Simulation summary

Task: estimate the HSE06 + spin-orbit coupling result for p-type carriers in RbZn$_{2}$BO$_{3}$Cl$_{2}$ [R32].
Answer: 600 K Seebeck coefficient when doped to 1e+18 carriers per cubic centimeter 731 μV/K, 600 K Seebeck coefficient when doped to 1e+19 carriers per cubic centimeter 532 μV/K, 600 K Seebeck coefficient when doped to 1e+20 carriers per cubic centimeter 334 μV/K and 600 K Seebeck coefficient when doped to 1e+21 carriers per cubic centimeter 137 μV/K

Task: estimate the HSE06 + spin-orbit coupling result for p-type carriers in ZnMg$_{3}$Se$_{4}$ [P$\bar{4}$3m].
Answer: 600 K Seebeck coefficient when doped to 1e+18 carriers per cubic centimeter 673 μV/K, 600 K Seebeck coefficient when doped to 1e+19 carriers per cubic centimeter 475 μV/K, 600 K Seebeck coefficient when doped to 1e+20 carriers per cubic centimeter 282 μV/K and 600 K Seebeck coefficient when doped to 1e+21 carriers per cubic centimeter 123 μV/K